## Pr2Ir3Ge5 (Ibam)
r2SCAN results
volume: 19 Å³ per atom

## intermetallic Sr2PdCu (R3m, #160)
r2SCAN+rVV10 results
theoretical layer band gap: 0.00 eV

## intermetallic Sr3Ni2Rh7 (R-3m, #166)
r2SCAN results
log moment slope with log volume: 5.13
hydrostatic bulk modulus: 127 GPa

## 1T-SiTe2 (P-3m1), Si 2p3/2 core level
HSE06 results
binding energy from the Fermi level: 99.88 eV

## Rb2SrSn2Te4 (rubidium strontium tin telluride) (C2/m, #12)
SG4 results
remark: doubtful
hole mass (harmonic mean over directions): 0.549 m_e

## MgSc4C2Te (P-6m2, #187)
r2SCAN results
volume: 19 Å³ per atom

## intermetallic Mn2CoNi (I-4m2, #119)
PET-OMat-S (machine-learned potential) results
formation energy: 0.0 eV per atom

## Ti2Ni-type CoHf2 (311), non-spin-polarized
r2SCAN results
surface energy: 2.1 J/m²

## KAlTe2 (potassium aluminum telluride) (P42/m, #84)
r2SCAN results
bulk modulus: 6 GPa

## intermetallic VPd6Cu (P4/mmm, #123)
r2SCAN results
shear modulus: 64.9 GPa
Young's modulus: 174 GPa
Poisson ratio: 0.34
density: 10.9 g/cm³
hydrostatic bulk modulus: 182 GPa
universal anisotropy index: 1.3

## AlInTeO6 (P-31c, #163)
r2SCAN results
rms displacement along one axis at 298 K (In): 0.061 Å
rms displacement along one axis at 298 K (Al): 0.061 Å
rms displacement along one axis at 298 K (Te): 0.050 Å
rms displacement along one axis at 298 K (O): 0.069 Å

## AlGaTe2Se (Cm, #8)
r2SCAN results
highest zone-centre vibration of the computed cell: 343.7 cm⁻¹